With DFT-r2SCAN, we obtain for tetragonal TiTa₅Ir₂ (P-4m2) an rms Fermi velocity of 0.42 ×10⁶ m/s, an Allen–Dynes logarithmically averaged phonon energy of 18 meV, a root-mean-square phonon energy ħω_2 weighted by electron–phonon coupling of 20 meV, a λ⟨ω²⟩ of 150 meV², a λ-weighted median phonon energy of 17 meV and a maximum phonon energy of 43 meV.